PET-OMat-S (machine-learned potential) gives Pt4ZrMg3 [Im-3m, No. 229] a unit cell volume of 270.0 Å³ and a number of formula units Z of 2.

r2SCAN gives η-TiNi3 [P63/mmc] a unit cell volume of 183.4 Å³ and a number of atoms in the cell of 16.

EAM (force field) gives Ni4PdPtFe2 [Pmmm, No. 47] a unit cell volume of 95.24 Å³ and a number of atoms in the cell of 8.

PBEsol+U gives Bi2FeScO6 [P4/mmm] a unit cell volume (10 atoms) of 119.7 Å³.

PET-OMat-S (machine-learned potential) gives Mg4SrBaO6 [C2/m, No. 12] a unit cell volume (24 atoms) of 305.7 Å³.

r2SCAN+rVV10 gives TlK2As [Pbcm, No. 57] a unit cell volume (16 atoms) of 514.7 Å³ and a volume per atom of 32.17 Å³.

SevenNet-0 (machine-learned potential) predicts that V2CaAs2 [P-3m1, No. 164] has a unit cell volume (5 atoms) of 97.06 Å³ and a volume per atom of 19.41 Å³.

r2SCAN+D3(BJ)-ATM gives C18Br2F10N2S2 [P2_1/c, No. 14] a unit cell volume (68 atoms) of 958.1 Å³.

PBE gives ZrGeO4 (zirconium germanate) [Cmmm, No. 65] a unit cell volume (12 atoms) of 137.0 Å³.

PET-OMat-S (machine-learned potential) predicts that Ru2NiPt [P4/mmm, No. 123] has a unit cell volume of 54.29 Å³ and a number of atoms in the cell of 4.

r2SCAN+rVV10 predicts that Ag3Pt2 [R-3m, No. 166] has a unit cell volume (hexagonal axes) of 239.6 Å³ and a number of atoms in the cell of 15.

PET-MAD-S 1.6 (machine-learned potential) gives Ru2W3Ta2 [R-3m, No. 166] a unit cell volume (hexagonal axes, Z = 3) of 332.3 Å³.

r2SCAN+rVV10 predicts that Cd5TeS4 [I-4m2, No. 119] has a unit cell volume of 535.0 Å³ and a number of formula units Z of 2.

N12 gives In4AsBi3 [Pmm2] a unit cell volume of 288.1 Å³ and a number of formula units Z of 1.

SCAN gives AuZr2Y [P4mm, No. 99] a unit cell volume of 93.77 Å³, a number of formula units Z of 1 and a volume per atom of 23.44 Å³.

r2SCAN gives In2VNb5 [I4/mmm, No. 139] a unit cell volume (16 atoms) of 292.7 Å³ and a volume per atom of 18.29 Å³.

r2SCAN+U predicts that MgCoGeO4 [Imma] has a unit cell volume of 293.4 Å³, a number of formula units Z of 4 and a volume per atom of 10.48 Å³.

optB88-vdW gives CsCl-type AgSc a unit cell volume (Z = 1) of 39.86 Å³.

PBEsol gives In4ZnCa5 [P4/mmm, No. 123] a unit cell volume (10 atoms) of 265.9 Å³ and a volume per atom of 26.59 Å³.

r2SCAN+D3(BJ)-ATM predicts that CaAgBi [Pnma] has a unit cell volume of 313.5 Å³ and a number of formula units Z of 4.

PET-OMat-S (machine-learned potential) gives FeZnSn2O6 [R3] a unit cell volume (hexagonal axes, 30 atoms) of 361.6 Å³.

vdW-DF-C09 predicts that InCuIrZr [F-43m, No. 216] has a unit cell volume of 268.0 Å³ and a number of formula units Z of 4.

r2SCAN predicts that AgRuS2O8 [C2/m, No. 12] has a unit cell volume (24 atoms) of 304.6 Å³ and a volume per atom of 12.69 Å³.

PBEsol gives Zn3Ti [P6_3/mmc, No. 194] a unit cell volume (8 atoms) of 113.3 Å³ and a volume per atom of 14.16 Å³.